Calculated properties

Compound, Space group, Theory, Result
TlLuS2, R-3m, PBEsol, conventional cell volume (hexagonal axes) 287.6 Å³; number of atoms in the cell 12
La2MgSiS6, #148, PBEsol+D3, "unit cell volume (hexagonal axes, 30 atoms) 606.4 Å³; volume per atom 20.21 Å³"